{"formula": "AgCuInCl6", "sg": "No. 5", "xc": "r2SCAN meta-GGA", "m(Ag) [μB]": 0.05, "m(Cu) [μB]": 0.57}
{"formula": "ScCo2RuB", "sg": "No. 123", "xc": "r2SCAN meta-GGA", "m(Sc) [μB]": -0.17, "m(Co) [μB]": 1.17, "m(Ru) [μB]": 0.07, "m(B) [μB]": -0.07}
{"formula": "Na4CeY3S8", "sg": "No. 166", "xc": "r2SCAN meta-GGA", "m(Ce) [μB]": 0.99}
{"formula": "PbCdMnF6", "sg": "No. 163", "xc": "r2SCAN+U", "m(Mn) [μB]": 4.27}
{"formula": "KCaNpCl6", "sg": "No. 163", "xc": "r2SCAN+U", "m(Np) [μB]": 3.70}
{"formula": "Cs3Sr4F12", "sg": "No. 204", "xc": "r2SCAN meta-GGA", "m(F) [μB]": 0.08}
{"formula": "FePd5", "sg": "No. 155", "xc": "r2SCAN meta-GGA", "m(Fe) [μB]": 3.61}
{"formula": "Ba2GaSi", "sg": "No. 38", "xc": "r2SCAN meta-GGA", "m(Ga) [μB]": 0.08}
{"formula": "Ge2VO6", "sg": "No. 14", "xc": "r2SCAN+U", "m(V) [μB]": 0.77}
{"formula": "C14H18CoN12O8", "sg": "No. 2", "xc": "r2SCAN+rVV10", "m(Co) [μB]": 2.61}
{"formula": "RbLiRuCl6", "sg": "No. 149", "xc": "r2SCAN+rVV10", "m(Ru) [μB]": 1.33, "m(Cl) [μB]": 0.05}
{"formula": "RbNaTaCl6", "sg": "P-31c", "xc": "r2SCAN+rVV10", "m(Ta) [μB]": 0.56}
{"formula": "FeCo2Zn", "sg": "No. 123", "xc": "r2SCAN meta-GGA", "m(Fe) [μB]": 3.02, "m(Co) [μB]": 1.79, "m(Zn) [μB]": -0.07}
{"formula": "KUH2Cl8", "sg": "No. 2", "xc": "r2SCAN+rVV10", "m(U) [μB]": 1.08}
{"formula": "Na2CuZnF8", "sg": "No. 65", "xc": "r2SCAN meta-GGA", "m(Cu) [μB]": 0.99, "m(Zn) [μB]": -0.20}
{"formula": "Sr3Al", "sg": "No. 63", "xc": "r2SCAN meta-GGA", "m(Al) [μB]": 0.12}